Simulation summary

| crystal | symmetry | case | method | remark | result |
|---|---|---|---|---|---|
| Al3AsSb2 | Pm | Si substituting for Al (site 4 of 6), 1 in 12 | DFT-HSE06 | doubtful: it includes the strain energy of another functional's geometry | ΔE_sub 1.92 eV |
| cubic UPt₄Sn | No. 216 | - | optB88-vdW | - | atomic volume 18.8 Å^3/atom |
| monoclinic In₄AlP₂Sb₃ | No. 5 | - | PET-MAD-S 1.6 (machine-learned potential) | - | lowest Γ-point phonon frequency excluding acoustic modes (imaginary reported as negative) 54.68 cm⁻¹ |
| rhombohedral Sc₄Pd₂CuAu | No. 166 | - | DFT-r2SCAN | - | density of states at the Fermi level with spin-orbit coupling 0.64 per eV per atom |
| triclinic C₁₄H₁₃BrClN₃O₃ | No. 2 | - | r2SCAN+rVV10 | - | atomic volume 10.2 Å^3/atom |
| orthorhombic TaNbO₄ | No. 31 | at 20 GPa | DFT-r2SCAN | - | density of electronic states g(E) within roughly 0.4 eV on either side of the Fermi level 0.343 states/eV per atom |
| orthorhombic Al₂Sn₂S₅ | No. 33 | - | DFT-HSE06 | - | theoretical band gap 2.39 eV |
| KH2PO3S | Cm | +1% biaxial strain in the (001) plane | LAK | - | harmonic mean of the directional hole effective masses 6.169 m_0; strain energy per atom 0.338 meV/atom; average in-plane stress (σxx + σyy)/2 (tensile > 0) 0.722 GPa |
| monoclinic Y₂Sc₂BCl₅ | No. 12 | - | DFT-r2SCAN | - | product of resistivity and electron mean free path along the least favourable axis 227 ×10⁻¹⁶ Ω m² |
| trigonal ZnCo₂F₆ | No. 162 | - | r2SCAN+U | - | specific heat at constant volume at 298 K 0.647 J/g·K |
| orthorhombic GaAl₇As₈ | No. 25 | - | SCAN | doubtful | electron band mass 0.34 m_0 |
| Sc2InSbTe2 | P-4m2 | - | DFT-PBEsol | - | atomic volume 24.1 Å^3/atom |
| triclinic CsCuCoBr₅ | No. 2 | - | r2SCAN+U+rVV10 | - | number of 4p electrons per bromine atom in filled states 5.5; occupied Br 4p band center relative to the valence band maximum -2.21 eV |
| monoclinic Ca₂Ho₃Se₆ | No. 12 | - | r2SCAN+rVV10 | - | bulk modulus 56 GPa |
| 4H-Ge | P63/mmc | - | DFT-r2SCAN | - | compressive thermal stress along a per unit temperature rise in a fixed cell at room temperature 1.4 MPa/K; ∂Pb/∂T at constant strain at room temperature 1.4 MPa/K; thermal pressure slope ∂Pth/∂T along c at room temperature 1.4 MPa/K |
| YAP (YAlO₃) | - | - | DFT-r2SCAN | - | interband spacing to the next-higher band at the electron band edge 0.21 eV; smallest energy separation to the next band among states near the valence band maximum 0.00 eV; minimum eigenvalue of the hole effective-mass tensor 1.78 m_0; hole effective mass in the heaviest direction 3.81 m_0; magnitude of the exchange splitting of the valence band edge 0.00 eV; vertical energy spacing from the valence band edge to the next band below 0.02 eV |
| orthorhombic NiSiTe | No. 29 | - | DFT-r2SCAN | - | Ni phonon band center 210 cm⁻¹; Si phonon band center 265 cm⁻¹; Te phonon band center 135 cm⁻¹ |
| hexagonal Mn₃Cu₄Ge₂ | No. 189 | - | DFT-r2SCAN | - | plasma frequency ωp 3.90 eV; root-mean-square Fermi velocity 5.75 ×10⁵ m/s; ρλ 20.0 ×10⁻¹⁶ Ω m²; lowest Drude plasma frequency 3.69 eV; largest principal plasma frequency 4.30 eV; figure of merit ρλ along the optimal transport axis 17.1 ×10⁻¹⁶ Ω m² |
| orthorhombic In₂AlN₃ | No. 36 | - | PBEsol, for one domain at 0 K | - | absolute c-axis piezoelectric strain coefficient d33 7.6 pC/N |
| trigonal HfRuI₆ | No. 162 | - | r2SCAN+rVV10 | - | bulk modulus 14 GPa |
| Ba2TcF8 | C2/m | - | DFT-r2SCAN | - | site-projected magnetic moment of Tc 1.70 μ_B |
| Ba2RuZnO6 | Fm-3m | +2% uniaxial strain along [111], other dimensions held | DFT-r2SCAN | not the ground state | lowest Γ-point phonon frequency excluding acoustic modes (imaginary reported as negative) 111.4 cm⁻¹ |
| trigonal BaTlBi | No. 156 | - | r2SCAN+rVV10 | - | electron effective mass in the ab plane 0.19 m_0; electron effective mass along c 0.57 m_0 |
| monoclinic Co₃Nb(PO₄)₄ | No. 6 | - | DFT-HSE06 | - | highest Co on-site moment magnitude within atom-centered spheres 3.05 μ_B; highest O on-site moment magnitude within atom-centered spheres 0.16 μ_B |
| rhombohedral Ta₃VSe₈ | No. 166 | - | r2SCAN+rVV10 | metallic, and in good metals electrons carry most of the heat | bulk/shear modulus ratio 1.69; longitudinal wave speed cL 2.96 km s⁻¹; speed of sound (transverse waves) 1.70 km s⁻¹; mean sound velocity vm 1.89 km s⁻¹; Debye temperature TD 199 K; minimum lattice thermal conductivity κ_min 0.44 W/m·K |
| trigonal InGa₂TeSe₂ | No. 156 | at 1 GPa | MVS | - | theoretical band gap 1.26 eV |
| hexagonal MgRh₆Sb₄ | No. 187 | - | DFT-r2SCAN | - | main component Vzz of the EFG tensor at Mg -0.03 ×10²¹ V/m² |
| rhombohedral BiMg₂MnO₆ | No. 146 | - | r2SCAN+U | - | mean atoms-in-molecules (AIM) basin volume for Bi 15.3 Å3; mean atoms-in-molecules (AIM) basin volume for Mg 4.6 Å3; mean atoms-in-molecules (AIM) basin volume for Mn 7.0 Å3; mean atoms-in-molecules (AIM) basin volume for O 13.1 Å3 |
| hexagonal NbVB₄ | No. 191 | - | DFT-r2SCAN | - | theoretical density 6.09 g/cm3; energy relative to the most stable decomposition products 15 meV/atom; atomization energy per atom 6.73 eV atom⁻¹; total DOS at the Fermi energy 0.37 per eV per atom |
| orthorhombic Ca₃PdPt₂ | No. 65 | - | DFT-r2SCAN | - | partial DOS of Ca 3d states at EF per eV and Ca atom 0.17; partial DOS of Pd 4d states at EF per eV and Pd atom 0.12; partial DOS of Pt 5d states at EF per eV and Pt atom 0.15 |
| tetragonal Ta₄Ni₄Ir₅ | No. 87 | - | DFT-r2SCAN | - | main component Vzz of the EFG tensor at Ta -13.9 ×10²¹ V/m²; ηQ(Ta) 0.58; magnitude of e²qQ/h at the Ta site 1069 MHz; highest pure quadrupole resonance frequency of tantalum 221 MHz; main component Vzz of the EFG tensor at Ni -2.03 ×10²¹ V/m²; ηQ(Ni) 0.03 |
| tetragonal BaGaN | No. 129 | - | DFT-PBEsol | - | atomic volume 21.0 Å^3/atom |